Calculated properties

| formula | symmetry | method | result | experiment |
|---|---|---|---|---|
| RbNiCl3 | P63/mmc | r2SCAN+rVV10 | D_calc 3.47 g/cm^3; energy above the convex hull of competing phases -34 meV atom⁻¹; atomization energy per atom 3.58 eV atom⁻¹ | - |
| TlPbSeCl | P4/nmm, tetragonal | r2SCAN+rVV10 | D_calc 7.20 g/cm^3; atomization energy per atom 3.28 eV atom⁻¹ | - |
| lithium barium antimonide LiBaSb | P6₃/mmc, hexagonal | DFT (r2SCAN) | D_calc 4.58 g/cm^3; energy above the convex hull of competing phases -66 meV atom⁻¹; atomization energy per atom 3.20 eV atom⁻¹ | - |
| calcium lanthanum germanide Ca₂La₃Ge₃ | P6₃/mcm, hexagonal | DFT (PBE) | D_calc 5.04 g/cm^3; energy above the convex hull of competing phases 1 meV atom⁻¹; atomization energy per atom 4.18 eV atom⁻¹; DOS at EF 0.33 per eV per atom | - |
| copper magnesium oxide Cu₃MgO₄ | P1̄, triclinic | DFT (r2SCAN) | D_calc 5.90 g/cm^3; atomization energy per atom 4.34 eV atom⁻¹ | - |
| calcium lead selenide Ca₃PbSe₄ | P4/mmm, tetragonal | vdW-DF-cx | D_calc 5.04 g/cm^3; energy above the convex hull of competing phases 14 meV atom⁻¹ | - |
| Cs₂KO(NO₂) | I4cm, tetragonal | r2SCAN+rVV10 | D_calc 3.74 g/cm^3; energy above the convex hull of competing phases 46 meV atom⁻¹; atomization energy per atom 3.36 eV atom⁻¹ | - |
| Ag2AlBS4 | I-4 | DFT (r2SCAN) | D_calc 4.25 g/cm^3; energy above the convex hull of competing phases 27 meV atom⁻¹; atomization energy per atom 4.03 eV atom⁻¹ | - |
| Sr2NiMnO6 | P-3m1 | r2SCAN+U | D_calc 5.25 g/cm^3; energy above the convex hull of competing phases 33 meV atom⁻¹ | - |
| actinium nickel oxide Ac₂Ni₂O₅ | Pbam, orthorhombic | r2SCAN+U | D_calc 8.92 g/cm^3; energy above the convex hull of competing phases 49 meV atom⁻¹ | - |
| MgTiTeO₆ | P312, trigonal | DFT (r2SCAN) | D_calc 4.88 g/cm^3; energy above the convex hull of competing phases 56 meV atom⁻¹; atomization energy per atom 5.11 eV atom⁻¹ | - |
| L12 FePt3 | Pm-3m | DFT (r2SCAN) | D_calc 18.17 g/cm^3; energy above the convex hull of competing phases -32 meV atom⁻¹; atomization energy per atom 5.73 eV atom⁻¹; DOS at EF 0.73 per eV per atom | density 18.42 g/cm³ (isoferroplatinum, calculated from X-ray cell) |
| strontium yttrium vanadium oxide Sr₃YV₂O₈ | P4mm, tetragonal | DFT (r2SCAN) | D_calc 5.35 g/cm^3; energy above the convex hull of competing phases 18 meV atom⁻¹; atomization energy per atom 6.09 eV atom⁻¹; DOS at EF 0.20 per eV per atom | - |
| LiNi₃Si₂O₈ | C2/m, monoclinic | hybrid DFT (HSE06) | D_calc 4.83 g/cm^3 | - |
| cesium copper scandium bromide Cs₂CuScBr₆ | Fm3̄m, cubic | r2SCAN+rVV10 | D_calc 4.70 g/cm^3; energy above the convex hull of competing phases 32 meV atom⁻¹; atomization energy per atom 3.58 eV atom⁻¹ | - |
| NbAuZn | P-6m2 | DFT (r2SCAN) | D_calc 12.05 g/cm^3; energy above the convex hull of competing phases 106 meV atom⁻¹; atomization energy per atom 3.89 eV atom⁻¹; DOS at EF 0.76 per eV per atom | - |
| ordered In₀.₅Al₀.₅F₂ | P4/mmm, tetragonal | r2SCAN+rVV10 | D_calc 4.39 g/cm^3; energy above the convex hull of competing phases 48 meV atom⁻¹; atomization energy per atom 4.84 eV atom⁻¹ | - |
| HfOF₂ | P3₁21, trigonal | DFT (r2SCAN) | D_calc 5.79 g/cm^3; energy above the convex hull of competing phases 49 meV atom⁻¹; atomization energy per atom 6.66 eV atom⁻¹ | - |
| MnNiZn intermetallic | P4̄m2, tetragonal | DFT (r2SCAN) | D_calc 7.83 g/cm^3; energy above the convex hull of competing phases 34 meV atom⁻¹; atomization energy per atom 3.32 eV atom⁻¹; DOS at EF 0.29 per eV per atom | - |
| BiOI | R3̄m, rhombohedral | r2SCAN+rVV10 | D_calc 7.67 g/cm^3; atomization energy per atom 3.25 eV atom⁻¹ | BiOI (tetragonal, P4/nmm): density 7.92 g/cm³ (298 K) |
| Cd₂AsBr₂ | P2₁/c, monoclinic | r2SCAN+rVV10 | D_calc 5.58 g/cm^3; energy above the convex hull of competing phases 11 meV atom⁻¹; atomization energy per atom 2.42 eV atom⁻¹ | - |
| TmMg₄Tl₅ intermetallic | P4/m, tetragonal | DFT (r2SCAN) | D_calc 8.86 g/cm^3; energy above the convex hull of competing phases 26 meV atom⁻¹; DOS at EF 0.45 per eV per atom | - |
| cesium manganese telluride CsMnTe₂ | I4̄m2, tetragonal | hybrid DFT (HSE06) | D_calc 4.71 g/cm^3 | - |
| calcium carbide Ca₂C₃ | I4/mmm, tetragonal | DFT (r2SCAN) | D_calc 2.59 g/cm^3; atomization energy per atom 5.60 eV atom⁻¹ | - |